Computed values

ZrW2N3 in P-3m1
functional: PET-OMAD-S (machine-learned potential)
unit-cell volume (Z = 1): 62.96 Å³
volume per atom: 10.49 Å³

MnCr2Se4 in C2/m
functional: r2SCAN+rVV10
unit-cell volume (Z = 2): 278.7 Å³